DFT results

| Compound | Space group | Theory | Result |
|---|---|---|---|
| ordered Ta$_{0.5}$Nb$_{0.5}$Sn$_2$ | I422 | HSE06 | calculated band gap 0.0 eV |
| AgAl$_3$As$_2$Se$_2$ | P$\bar{4}$m2 | r²SCAN | strongest infrared line 351 cm-1; strongest infrared line's intensity 1098 km/mol; total infrared intensity 2305 km/mol; highest polar longitudinal frequency 405 cm-1 |